Computed values

lithium aluminum ditelluride [I-42d]
functional: r2SCAN+rVV10 and r2SCAN
position of the strongest infrared absorption band: 311 cm^-1
IR intensity of the most intense mode: 481 km/mol
sum of infrared (IR) band intensities: 1222 km/mol
highest LO frequency of the IR-active modes: 359 cm^-1